First-principles data

Pt3Sn2Zn5 in P63/mmc
functional: DFT-r2SCAN
formation energy: -0.30 eV/atom

Hf3Pd12Al in P4/mmm
functional: DFT-r2SCAN
shear modulus: 88.4 GPa
Young's modulus: 230 GPa
Poisson ratio: 0.30
density: 12.3 g/cm³
hydrostatic bulk modulus: 191 GPa
universal anisotropy index: 0.34

Ba8Pd3Rh in C222
functional: DFT-r2SCAN
bulk modulus: 15 GPa

Ca4SSe7Si2 in Pm, +0.8% biaxial strain parallel to (100)
functional: DFT-r2SCAN
lowest optical phonon at the zone centre (negative if imaginary): 15.05 cm⁻¹
mean electronic relative permittivity: 5.321
long-wavelength refractive index (mean over directions): 2.307